DFT results

DFT-r2SCAN run on NaLaO2 (I41/amd) finished: magnetic moment per formula unit = 0.00 μB
SCAN+rVV10 run on Ir7Ni (Fm-3m) finished: magnetic moment per formula unit = 2.27 μB
HSEsol run on Co2NiGe (#123) (remark: other calculations of this phase find no net moment) finished: magnetic moment per formula unit = 4.33 μB
r²SCAN+U run on Ba3MnO5 (#140) finished: magnetic moment per formula unit = 0.00 μB
DFT-r2SCAN run on Ag2MgSnS4 (P-42m) finished: magnetic moment per formula unit = 0.00 μB
DFT-r2SCAN run on LuHfCu3Al (#186) finished: magnetic moment per formula unit = 0.00 μB
LAK run on CoNiAl (#216) (remark: another spin order may be lower) finished: magnetic moment per formula unit = 2.30 μB
DFT-PBEsol run on RuCu3Ni5 (#119) (remark: another spin order may be lower) finished: magnetic moment per formula unit = 3.74 μB